{"formula": "Mg3La4Y", "sg": "P4/mmm", "case": "(110) facet, film 10.9 angstroms in thickness", "xc": "r²SCAN", "density of states within about 0.2 eV of the Fermi level [states/eV per atom]": 1.213}
{"formula": "hafnium oxyphosphate (Hf2O(PO4)2)", "sg": "Cmce", "xc": "r²SCAN", "rms displacement along one axis at 0 K (Hf) [Å]": 0.027, "rms displacement along one axis at 0 K (P) [Å]": 0.037, "rms displacement along one axis at 0 K (O) [Å]": 0.058}
{"formula": "SiO2", "sg": "Pnma", "xc": "GGA-PBEsol", "lowest optical phonon at the zone centre (negative if imaginary) [cm⁻¹]": 95.83, "mean electronic relative permittivity": 3.291, "long-wavelength refractive index (mean over directions)": 1.814, "lab value": "SiO2 (amorphous): electronic permittivity = 2.13; SiO2 (quartz, P3121): refractive index = 1.553 (at 589.3 nm, 293 K)"}
{"formula": "amorphous La2Si2O7", "case": "P on La's site, mean over sites, Fermi level at the valence band's top, against black P and double hcp La", "xc": "r²SCAN", "remark": "the same calculation in HSE06 failed its lab check; a learned potential made the glass", "formation energy (charge +2) [eV]": 0.94, "formation energy (charge +1) [eV]": 4.33, "formation energy (charge 0) [eV]": 5.63, "formation energy (charge -1) [eV]": 9.47}